DFT results

At the rVV10 level, C12H16CdN2S8 in C2/m, monoclinic shows an a-axis length of 16.65 Å, a b of 7.864 Å, a length of lattice vector c of 9.407 Å, a density of 1.737 g/cm^3, a mean nearest-neighbor separation of 1.322 Å and a lattice angle β of the conventional cell of 120.1 degrees.